1. Ni2MnAl [P4/mmm]: r2SCAN absorption cross section per particle volume (C_abs/V) for a small sphere immersed in water, 400 to 700 nm 18 μm²/μm³, absorption cross section per particle volume (C_abs/V) for a small sphere immersed in water, 700 to 1350 nm 6.7 μm²/μm³
2. CaMgIn5 [P4/mmm]: r2SCAN absorption cross section per particle volume (C_abs/V) for a small sphere immersed in water, 400 to 700 nm 13 μm²/μm³, absorption cross section per particle volume (C_abs/V) for a small sphere immersed in water, 700 to 1350 nm 2.0 μm²/μm³